Calculated properties

According to r²SCAN+rVV10 with HSE06 band edges, the rhombohedral RbLuO2(0001)/rhombohedral YOF(0001) heterojunction has a valence offset (film less substrate) of 5.22 eV and a conduction offset (film less substrate) of 3.73 eV.

At the r²SCAN with HSE06 band edges level, Mg on Sc's site in CuScHfS4 (Imma) (in the growth that favours it most) shows a formation energy with Fermi level at valence band top (charge 0) of 0.77 eV and a formation energy with Fermi level at valence band top (charge -1) of 0.78 eV.

At the r²SCAN+rVV10 shifted to the HSE06 gap level, K3Y2CrSe6 (C2/m, No. 12) shows a calculated onset above band gap of 0.20 eV, an onset of direct absorption at 10 per μm of 2.38 eV, a direct absorption at 589 nm of 0.00 per μm and an efficiency of an ideal solar cell 0.5 μm thick by direct absorption of 15.9 %.

At the r2SCAN meta-GGA level, CaPdF4 (I4/mcm) shows a mean Bader basin volume (Ca) of 11.5 Å³, a mean Bader basin volume (Pd) of 16.4 Å³ and a mean Bader basin volume (F) of 13.1 Å³.